Q: What does r2SCAN+U give for PuMnO4 (space group Cmmm)?
A: The Mn magnetic moment is 3.53 μB and the Pu magnetic moment is 2.73 μB.

Q: What does r2SCAN + spin-orbit coupling give for V4MoSb4 (space group I4/m)?
A: The orbital contribution to the V magnetic moment with spins oriented along the c axis is -0.021 μB and the μ_orb of V (spins ∥ a) is -0.020 μB.

Task: estimate the r2SCAN+rVV10 result for BaYSe2 (space group R-3m).
Answer: EFG V_zz (Ba) -6.15 ×10²¹ V/m², asymmetry parameter η of the Ba EFG tensor 0.00, absolute value of the nuclear quadrupole coupling constant of barium 35.1 MHz, highest Ba NQR frequency 17.5 MHz, EFG V_zz (Y) 0.80 ×10²¹ V/m² and asymmetry parameter η of the Y EFG tensor 0.00

Task: estimate the r2SCAN+U result for V4CeCa3O12 (space group Pm).
Answer: intraband plasma frequency 1.45 eV, RMS Fermi velocity 2.30 ×10⁵ m/s, product of resistivity and mean free path 64.0 ×10⁻¹⁶ Ω m², minimum plasma frequency 0.05 eV, plasma frequency along the direction where it is highest 1.84 eV and ρλ along the most favorable axis 39.6 ×10⁻¹⁶ Ω m²

Q: What does r2SCAN meta-GGA give for Li5NpS6 (space group C2/m)?
A: The minimum Np–S interatomic distance is 2.52 Å and the minimum Li–S interatomic distance is 2.57 Å.

Q: What does r2SCAN with HSE06 band edges give for S(i) in Al4BaS7 (space group Pmn2_1)?
A: The ε(2+/+) − E_v is 0.64 eV, the E_c − ε(2+/+) is 3.51 eV, the ε(+/0) − E_v is 0.87 eV, the E_c − ε(+/0) is 3.29 eV, the ε(0/2-) − E_v is 2.74 eV and the E_c − ε(0/2-) is 1.41 eV.

Task: estimate the HSE06 + spin-orbit coupling result for CB electrons in RbSb2Se4 (space group P-1).
Answer: largest ratio of power factor to scattering time at 300 K 8.5 ×10¹⁰ W/(m K² s), largest ratio of power factor to scattering time at 600 K 21 ×10¹⁰ W/(m K² s) and largest ratio of power factor to scattering time at 900 K 34 ×10¹⁰ W/(m K² s)

Task: estimate the r2SCAN+rVV10 result for InAgBaTe3 (space group P2_1/m).
Answer: volume per atom 35.2 Å³ per atom